When C4H6NiO6 (space group P21/c) is calculated with r2SCAN+U+rVV10 (remark: without LO-TO splitting), the maximum zone-center phonon frequency (no LO-TO splitting) is 3141 cm-1.

We ran r2SCAN+rVV10 on strontium thioindate (space group Cccm) (remark: without LO-TO splitting) and found that its maximum zone-center phonon frequency (no LO-TO splitting) is 373 cm-1.

We ran HSE06+D3 on AlBr2I (space group P-1) (under 6 GPa) (remark: without LO-TO splitting) and found that its maximum zone-center phonon frequency (no LO-TO splitting) is 452 cm-1.

When ordered Cd0.6Mg0.4Se0.2Te0.8 (space group I-4m2) (under 4 GPa) is calculated with DFT (PBEsol) (remark: without LO-TO splitting), the maximum zone-center phonon frequency (no LO-TO splitting) is 302 cm-1.

When Ti4PdInC2 (space group P-6m2) is calculated with PET-OMAD-S (machine-learned potential) (remark: without LO-TO splitting), the maximum zone-center phonon frequency (no LO-TO splitting) is 660 cm-1.

When AlVO4 (space group I41/amd) is calculated with DFT (PBEsol) (remark: without LO-TO splitting), the maximum zone-center phonon frequency (no LO-TO splitting) is 977 cm-1.

We ran DFT (r2SCAN) on Ca3MgO4 (space group Cmmm) (-1.6% uniaxial deformation along [001]) (remark: without LO-TO splitting) and found that its maximum zone-center phonon frequency (no LO-TO splitting) is 542 cm-1.

We ran PET-OMAD-S (machine-learned potential) on CsVOBrCl3 (space group P1) (remark: without LO-TO splitting) and found that its maximum zone-center phonon frequency (no LO-TO splitting) is 1033 cm-1.

We ran DFT (PBEsol) on Al3BP3Sb (space group Amm2) (remark: without LO-TO splitting) and found that its maximum zone-center phonon frequency (no LO-TO splitting) is 604 cm-1.

When ordered YOBr0.5I0.5 (space group P4mm) is calculated with rVV10 (remark: without LO-TO splitting), the maximum zone-center phonon frequency (no LO-TO splitting) is 511 cm-1.

We ran vdW-DF3-opt1 on ordered In0.25Ga0.75Te0.5S0.5 (space group P3m1) (under 1.5 GPa) (remark: without LO-TO splitting) and found that its maximum zone-center phonon frequency (no LO-TO splitting) is 301 cm-1.

We ran DFT (PBEsol) on Cs2CdTe2 (space group Ibam) (in the Fr2CdTe2 lattice) (remark: without LO-TO splitting) and found that its maximum zone-center phonon frequency (no LO-TO splitting) is 151 cm-1.

When TiPtAl2 (space group Fm-3m) is calculated with PET-OMat-S (machine-learned potential) (remark: without LO-TO splitting), the maximum zone-center phonon frequency (no LO-TO splitting) is 317 cm-1.

We ran DFT (r2SCAN) on Mn4Al13Si4 (space group F-43m) (remark: without LO-TO splitting) and found that its maximum zone-center phonon frequency (no LO-TO splitting) is 486 cm-1.

We ran vdW-DF3-opt1 on K2MgZrS4 (space group P2/m) (remark: without LO-TO splitting) and found that its maximum zone-center phonon frequency (no LO-TO splitting) is 323 cm-1.

We ran DFT (r2SCAN) on La2MnCo3P4 (space group P-4m2) (remark: without LO-TO splitting) and found that its maximum zone-center phonon frequency (no LO-TO splitting) is 375 cm-1.